Simulation summary

- SnTa [Cmmm]: HSE06 unit cell volume (Z = 6) 275.1 Å³
- N2SiZn [P3m1]: PET-OMAD-S (machine-learned potential) unit cell volume (Z = 1) 41.83 Å³
- GeHgLi4O4 [C2/m]: PBEsol conventional cell volume (20 atoms) 213.6 Å³, volume per atom 10.68 Å³
- Cd4ZnS4Te [Imm2]: r2SCAN cell volume 516.9 Å³, number of formula units Z 2
- CaZrTeO6 [P312]: r2SCAN cell volume V 123.4 Å³, number of atoms in the cell 9
- AlLaSi [P-6m2]: HSE06 cell volume (3 atoms) 68.35 Å³
- BaHf2O6Sn [Pmm2]: r2SCAN unit cell volume 143.0 Å³, number of atoms in the cell 10, volume per atom 14.30 Å³
- InHSe [P-1]: PET-OMAD-S+D3(BJ) (machine-learned potential) (remark: doubtful: it relaxed to a cell whose proportions differ from the given one's by over 8%) unit-cell volume 130.2 Å³, number of formula units Z 2
- AgGaTe2 [I-42d]: r2SCAN cell volume 491.2 Å³, number of formula units Z 4, volume per atom 30.70 Å³
- I2K2LiORb [I4mm]: r2SCAN unit cell volume 483.1 Å³, number of formula units Z 2
- MoTaW [Fmm2]: PBE unit cell volume (Z = 4) 199.7 Å³, volume per atom 16.64 Å³
- Ag2ZnZr [I-4m2]: PET-OMAD-S (machine-learned potential) cell volume V 136.3 Å³, number of formula units Z 2
- Al3As2InSb2 [Pmm2]: r2SCAN unit-cell volume 218.9 Å³, number of formula units Z 1
- AgAlTe2 [P-4m2]: PET-OMat-S (machine-learned potential) unit-cell volume 125.9 Å³, number of formula units Z 1
- Mn3Ni2IrSi6 [C2/m]: HSE12s unit cell volume (24 atoms) 261.1 Å³
- Ca2NiP3Zn2 [P63/mmc]: r2SCAN volume of the unit cell 295.0 Å³, number of atoms in the cell 16
- ScIn(BO3)2 [R-3]: r2SCAN unit-cell volume (hexagonal axes, Z = 3) 307.5 Å³
- body-centered cubic Pb: SevenNet-l3i5 (machine-learned potential) unit cell volume 64.09 Å³, number of atoms in the cell 2, volume per atom 32.05 Å³
- Al2PSb [R-3m]: revPBE+D3(BJ) unit cell volume (hexagonal axes) 222.0 Å³, number of formula units Z 3, volume per atom 18.50 Å³
- MnO2Zn [P-6m2]: LDA (remark: not the ground state) unit cell volume 45.68 Å³, number of formula units Z 1
- AuBrORb4 [I4mm]: r²SCAN+rVV10 volume of the unit cell (14 atoms) 497.1 Å³
- P2PtSi [P-4m2]: PET-OMat-S (machine-learned potential) unit-cell volume (Z = 1) 74.58 Å³
- ordered Mg0.5Zn0.5S [P-4m2]: LDA unit cell volume 80.71 Å³, number of atoms in the cell 4, volume per atom 20.18 Å³
- HfS3Se5Sn3 [P3m1]: LDA conventional cell volume (Z = 1) 277.2 Å³
- Pt8PdAu3 [C2/m]: EAM (force field) unit cell volume 372.6 Å³, number of formula units Z 2
- AlGaP2 [R3m]: GFN1-xTB (tight binding) conventional cell volume (hexagonal axes) 276.2 Å³, number of formula units Z 3
- Br6Tl2Zr [C2/m]: r2SCAN volume of the unit cell (18 atoms) 601.7 Å³
- CaGe3 [R-3m]: r2SCAN conventional cell volume (hexagonal axes, 36 atoms) 751.3 Å³
- Ruddlesden-Popper Sr2TiO4 [I4/mmm]: SevenNet-0 (machine-learned potential) unit cell volume 195.3 Å³, number of atoms in the cell 14, volume per atom 13.95 Å³
- LaNaO6Ti2 [P4/mmm]: PBE unit cell volume 119.3 Å³, number of formula units Z 1
- AsBe2P3Sn2 [C2]: rVV10 cell volume V 337.6 Å³, number of formula units Z 2
- Ag2HgSnS4 [I-42m]: PBEsol+D3(BJ) unit cell volume 372.2 Å³, number of atoms in the cell 16, volume per atom 23.26 Å³